Computed values

- kesterite-type copper zinc germanium sulfide, Cu 2p level, reference: copper, in space group 225: r2SCAN core-electron binding energy (CEBE) measured from the VB top 932.34 eV, chemical shift of the core level -0.36 eV, initial-state core-level shift -1.30 eV, core-hole screening contribution to the binding energy shift 0.94 eV
- GeHgS (No. 59): HSE06 computed E_g 0.00 eV
- chinleite-(Nd) (NaNd(SO₄)₂·H₂O): r2SCAN (remark: has imaginary modes) frequency of the most unstable phonon mode -156 1/cm, phonon cutoff frequency 3794 1/cm, highest LO phonon frequency at Γ 3794 1/cm
- In₂Pd₅Sb (No. 139): r2SCAN N(E_F) with SOC 0.42 per eV per atom